HfCu4Be (space group R3m) by r²SCAN => volume 12.4 Å³ per atom
monoclinic LaY₂Ni₂ (space group C2/c, no. 15) by r²SCAN => volume 24.1 Å³ per atom
Sr3Y2UN6 (space group C2/m) by r²SCAN => volume 16.2 Å³ per atom
cubic LiIn₃ (space group Pm-3m, no. 221) by SevenNet-l3i5 (machine-learned potential) => volume 23.9 Å³ per atom